DFT results

monoclinic Tl2Te3 (dithallium tritelluride) (C2/c, no. 15) was studied in HSE06 with spin-orbit coupling, where its E_inv (HSE06, negative for inverted bands) equals 0.83 eV, its HSE06+SOC band gap equals 0.44 eV and its topological gap (HSE06) equals 0.00 eV.